[r²SCAN] RuCoFe2P2 in Pmc21: occupation n_3d per Fe atom = 6.9, barycentre of the filled part of the Fe 3d band referenced to the Fermi energy = -2.66 eV, occupation n_3d per Co atom = 7.9, barycentre of the filled part of the Co 3d band referenced to the Fermi energy = -2.44 eV, occupation n_4d per Ru atom = 7.3, barycentre of the filled part of the Ru 4d band referenced to the Fermi energy = -3.06 eV
[r2SCAN+rVV10] TlRbSiTe2S in C2/m: occupation n_4p per Rb atom = 6.0, centroid of the occupied Rb 4p PDOS (E_VBM = 0) = -10.97 eV, occupation n_6s per Tl atom = 1.9, centroid of the occupied Tl 6s PDOS (E_VBM = 0) = -4.50 eV, occupation n_6p per Tl atom = 1.1, occupation n_3p per Si atom = 2.3
[r2SCAN+rVV10] Ag2CeCaCl8 in P2/m: occupation n_4d per Ag atom = 9.9, centroid of the occupied Ag 4d PDOS (E_VBM = 0) = -1.91 eV, occupation n_5d per Ce atom = 1.9, occupation n_4f per Ce atom = 1.0, centroid of the occupied Ce 4f PDOS (E_VBM = 0) = -1.81 eV, occupation n_3p per Cl atom = 5.5
[r²SCAN] Hf6RuAs2 in P-62m: occupation n_4p per As atom = 3.7, barycentre of the filled part of the As 4p band referenced to the Fermi energy = -4.15 eV
[r²SCAN] InPd3Hf8 in P4/mmm: occupation n_5p per In atom = 2.4, barycentre of the filled part of the In 5p band referenced to the Fermi energy = -3.10 eV
[r²SCAN] Al2ZnAg6 in C2/c: occupation n_4d per Ag atom = 9.8, barycentre of the filled part of the Ag 4d band referenced to the Fermi energy = -5.52 eV, occupation n_3d per Zn atom = 10, barycentre of the filled part of the Zn 3d band referenced to the Fermi energy = -7.86 eV, occupation n_3p per Al atom = 2.6, barycentre of the filled part of the Al 3p band referenced to the Fermi energy = -3.77 eV
[r²SCAN] Sn2Ga2Y in Cmcm: occupation n_5s per Sn atom = 1.5, barycentre of the filled part of the Sn 5s band referenced to the Fermi energy = -7.06 eV, occupation n_5p per Sn atom = 2.5, barycentre of the filled part of the Sn 5p band referenced to the Fermi energy = -3.05 eV
[r²SCAN] Mg8PtSi2 in C2/m: occupation n_5d per Pt atom = 9.5, barycentre of the filled part of the Pt 5d band referenced to the Fermi energy = -3.65 eV, occupation n_3p per Si atom = 4.4, barycentre of the filled part of the Si 3p band referenced to the Fermi energy = -2.97 eV
[r²SCAN] AlZn16Sc2 in R3m: occupation n_3d per Sc atom = 2.4, barycentre of the filled part of the Sc 3d band referenced to the Fermi energy = -1.70 eV, occupation n_3d per Zn atom = 10, barycentre of the filled part of the Zn 3d band referenced to the Fermi energy = -8.01 eV, occupation n_3p per Al atom = 3.6, barycentre of the filled part of the Al 3p band referenced to the Fermi energy = -3.92 eV
[r²SCAN] Sc6PSe3S2 in C2/m: occupation n_3p per S atom = 4.8, barycentre of the filled part of the S 3p band referenced to the Fermi energy = -5.64 eV
[r²SCAN] HfN in P63/mmc: occupation n_5d per Hf atom = 2.4, barycentre of the filled part of the Hf 5d band referenced to the Fermi energy = -4.56 eV, occupation n_2p per N atom = 4.1, barycentre of the filled part of the N 2p band referenced to the Fermi energy = -5.70 eV
[r²SCAN] CaBe2Ge2-type Ni2PrAs2: occupation n_5d per Pr atom = 2.4, occupation n_3d per Ni atom = 8.9, barycentre of the filled part of the Ni 3d band referenced to the Fermi energy = -2.11 eV, occupation n_4s per As atom = 1.6, barycentre of the filled part of the As 4s band referenced to the Fermi energy = -11.84 eV, occupation n_4p per As atom = 3.7